{"formula": "PtO2 (platinum(IV) oxide)", "sg": "P-3m1, trigonal", "xc": "r2SCAN+rVV10", "exfoliation energy [meV/Å²]": 30.0, "exfoliation energy [meV/atom]": 84, "layer ionisation energy [eV]": 7.29}
{"formula": "RbKTl2Au4Te4", "sg": "C2/m, monoclinic", "xc": "PET-MAD-S 1.6 (machine-learned potential)", "energy of formation [eV/atom]": -0.50}
{"formula": "Hf2Pd2AlSb", "sg": "I-42d", "xc": "r²SCAN", "mean Bader basin volume (Hf) [Å³]": 15.3, "mean Bader basin volume (Pd) [Å³]": 26.5, "mean Bader basin volume (Al) [Å³]": 11.7, "mean Bader basin volume (Sb) [Å³]": 26.4}
{"formula": "Co6Cu", "sg": "C2/m, monoclinic", "xc": "GGA-PBEsol", "remark": "without LO-TO splitting", "top optical phonon [cm-1]": 290}
{"formula": "ZnInON", "sg": "Pmc2_1, orthorhombic", "xc": "r2SCAN shifted to the HSE06 gap", "calculated onset above band gap [eV]": 0.02, "onset of direct absorption at 10 per μm [eV]": 2.13, "direct absorption at 589 nm [per μm]": 9.8, "efficiency of an ideal solar cell 0.5 μm thick by direct absorption [%]": 32.8}
{"formula": "ζ′-Au5Sn", "xc": "r²SCAN", "interband ε2 (3 eV)": 8.5, "interband ε2 (5 eV)": 5.4}
{"formula": "YAlCO", "sg": "P63mc", "case": "at 600 K", "xc": "r²SCAN", "frequency below which heat is carried (50%) [cm-1]": 97, "frequency below which heat is carried (90%) [cm-1]": 256}
{"formula": "TiNi4S4", "sg": "I-42m, tetragonal", "xc": "AM05", "calculated band gap [eV]": 0.00}
{"formula": "PdIn3Sn4", "sg": "I4/mmm, tetragonal", "xc": "r2SCAN+rVV10", "net moment [μB/atom]": 0.00}
{"formula": "InGa3N4", "sg": "P3m1", "case": "N vacancy, site 1b at 1/3 2/3 0.92", "xc": "r2SCAN with HSE06 band edges", "remark": "further charges may be stable", "transition level above valence band (+1/0) [eV]": 1.84, "transition level below conduction band (+1/0) [eV]": 0.02}
{"formula": "(112)-oriented tetragonal scheelite BVO surface", "case": "top layer O, then O, from the bulk band edges", "xc": "HSE", "surface electron affinity [eV]": 4.32}
{"formula": "Ba3Rh2Ga9", "sg": "Immm", "xc": "r²SCAN", "colour CIELAB (L*)": 77, "colour CIELAB (a*)": -1, "colour CIELAB (b*)": 3, "colour CIELAB (C*)": 3}
{"formula": "PbZrO3/Ba0.5Pb0.5Zr0.5Hf0.5O3 on PbZrO3(001)", "xc": "a dielectric-dependent hybrid + spin-orbit coupling", "remark": "this method failed a lab check: barrier for electrons", "electron barrier from the first layer into the second [eV]": 0.548}
{"formula": "Ba5Al5Sb", "sg": "P-6m2", "xc": "r²SCAN", "states at the Fermi level per eV per atom of its element (Ba 5d)": 0.25, "states at the Fermi level per eV per atom of its element (Al 3p)": 0.13, "states at the Fermi level per eV per atom of its element (Sb 5s)": 0.004, "states at the Fermi level per eV per atom of its element (Sb 5p)": 0.026}
{"formula": "Na3LaCe2S6", "sg": "C2/m, monoclinic", "xc": "r2SCAN+rVV10", "site moments (Ce) [μB]": 0.99}
{"formula": "cubic Sc4C3(100)/tetragonal Zr3GeO8(001)", "xc": "r2SCAN+rVV10 with HSE06 band edges", "valence offset (film less substrate) [eV]": 4.00, "conduction offset (film less substrate) [eV]": -0.74}
{"formula": "delafossite copper indium oxide", "sg": "R-3m, rhombohedral", "case": "Y substituting for In, 1 in 7", "xc": "LDA", "remark": "doubtful: it includes the strain energy of another functional's geometry", "substitution energy [eV]": -4.83}
{"formula": "Au(111)/single-layer PtSe2", "xc": "r2SCAN+rVV10 with HSE06 band edges", "remark": "this method failed a lab check: a barrier's change between two contacts, against spectra", "electron barrier [eV]": 0.780, "hole barrier [eV]": 0.961}
{"formula": "Ta2ReSi", "sg": "P42/n", "case": "(120) surface", "xc": "r²SCAN", "surface energy [J/m2]": 2.60}
{"formula": "K3HF2", "sg": "P-3m1, trigonal", "xc": "r²SCAN", "density [g/cm³]": 2.185, "mean distance to the nearest neighbour [Å]": 2.691, "lattice constant a [Å]": 3.826, "lattice constant c [Å]": 9.371, "mean distance from the K site to its 6 nearest neighbours [Å]": 2.706}
{"formula": "Pd2Si", "sg": "P-62m", "case": "(20-21) surface", "xc": "r²SCAN", "surface energy [J/m2]": 1.52}
{"formula": "ordered GaSb0.5P0.5", "sg": "I-42d, tetragonal", "xc": "HSE06 + spin-orbit coupling", "undoped Seebeck coefficient (900 K) [μV/K]": -368}
{"formula": "Sc2GeN", "sg": "R-3m, rhombohedral", "case": "neutral Ge vacancy, 28-atom cell", "xc": "r²SCAN", "density of states within about 0.4 eV of the Fermi level [states/eV per atom]": 0.378}
{"formula": "UAu2Si2", "sg": "P4/nmm", "xc": "r²SCAN", "remark": "not the ground state", "net moment [μB/atom]": 0.55}
{"formula": "ScMg2Ag6", "sg": "C2/c, monoclinic", "xc": "r²SCAN", "nearest neighbours (Ag–Ag) [Å]": 2.81, "nearest neighbours (Mg–Ag) [Å]": 2.82, "nearest neighbours (Sc–Ag) [Å]": 2.89}
{"formula": "CaZn3O4", "sg": "Cm", "case": "Ca vacancy", "xc": "HSE", "remark": "further charges may be stable", "transition level above valence band (+3/+2) [eV]": 0.12, "transition level below conduction band (+3/+2) [eV]": 2.90, "transition level above valence band (+2/0) [eV]": 1.11, "transition level below conduction band (+2/0) [eV]": 1.92, "transition level above valence band (0/-1) [eV]": 1.82, "transition level below conduction band (0/-1) [eV]": 1.20}
{"formula": "MgRuIrSn", "sg": "F-43m, cubic", "xc": "rSCAN", "density of states within about 0.2 eV of the Fermi level [states/eV per atom]": 0.308, "mean Fermi velocity [10⁵ m/s]": 8.160}
{"formula": "MnNi3Al4", "sg": "P4/mmm, tetragonal", "xc": "r²SCAN", "absorption of a small sphere in water (400 to 700 nm) [μm²/μm³]": 20, "absorption of a small sphere in water (700 to 1350 nm) [μm²/μm³]": 7.1}
{"formula": "NaBiF4 (sodium bismuth fluoride)", "sg": "I4_1/amd, tetragonal", "case": "on the lattice of AgBiF4", "xc": "SevenNet-l3i5 (machine-learned potential)", "remark": "without LO-TO splitting", "top optical phonon [cm-1]": 378}
{"formula": "KTaP2O6(P2O7)", "sg": "P2_12_12_1, orthorhombic", "xc": "r²SCAN", "cohesive energy with spin-orbit coupling [eV/atom]": 5.59}
{"formula": "(001)-oriented Mn5Co6Al surface", "sg": "Cmmm, orthorhombic", "xc": "r²SCAN", "surface energy [J/m2]": 2.30}
{"formula": "Al7As5Sb2", "sg": "R3m, rhombohedral", "case": "at 3 GPa", "xc": "HSE", "change in volume [%]": -3.952}